ReScCaSrO6 (F-43m, cubic) by PBE (remark: another spin order may be lower) => net moment 0.92 μB/formula unit
NiTi4C2 (Cmcm, orthorhombic) by r2SCAN => net moment 0.00 μB/formula unit
ZnSnF4 (P-1) by r²SCAN+rVV10 => net moment 0.00 μB/formula unit
AuLuTe2 (P-421m, tetragonal) by r²SCAN+rVV10 => net moment 0.00 μB/formula unit
Fe2Ni3Ga (P-3m1) by r2SCAN => net moment 7.57 μB/formula unit
2H-ScCuO2 by r2SCAN => net moment 0.00 μB/formula unit
Li6TlLa3Te8 (P-3m1) by r²SCAN+rVV10 => net moment 0.00 μB/formula unit
Mn2SrP2O10 (Fddd, orthorhombic) by r2SCAN (remark: another spin order may be lower) => net moment 6.0 μB/formula unit
Fe5Co6In (C2/m) by PBEsol (remark: another spin order may be lower) => net moment 23.38 μB/formula unit
Zr32N43 (C2/m) by r2SCAN (remark: the magnetic order is undecided) => net moment 0.86 μB/formula unit
Fe21V2P6 (Fm-3m, cubic) by PBE (remark: another spin order may be lower) => net moment 33.73 μB/formula unit
NaCl-type PaC by r²SCAN+rVV10 => net moment 0.00 μB/formula unit
SiBAsO6 (P1, triclinic) by r²SCAN+rVV10 => net moment 0.00 μB/formula unit
PaCr2Se6 (C2/m, monoclinic) by r²SCAN+rVV10 => net moment 5.56 μB/formula unit
zircon VGdO4 by PBEsol (remark: other calculations of this phase find no net moment) => net moment 7.00 μB/formula unit
Be4MgSiP2 (R-3m, rhombohedral) by r2SCAN => net moment 0.00 μB/formula unit
OsZn15O16 (P1, triclinic) by r2SCAN (remark: the magnetic order is undecided) => net moment 2.00 μB/formula unit
MoNCl (Pmmn, orthorhombic) by r²SCAN+D4 => net moment 0.00 μB/formula unit
AlMn2Ta (Fm-3m, cubic) by PBE => net moment 2.00 μB/formula unit
Re2Ca2NaCsO10 (P4/nmm, tetragonal) by PBEsol => net moment 0.00 μB/formula unit
RhCr (Cmmm, orthorhombic) by r2SCAN => net moment 0.00 μB/formula unit
CrSeBr (Pmmn, orthorhombic) by r²SCAN-L => net moment 3.0 μB/formula unit
MnB4 (P21/c, monoclinic) by MS2 (remark: in its own antiferromagnetic order) => net moment 0.00 μB/formula unit
SnWMnBaO6 (F-43m, cubic) by PBEsol (remark: another spin order may be lower) => net moment 4.57 μB/formula unit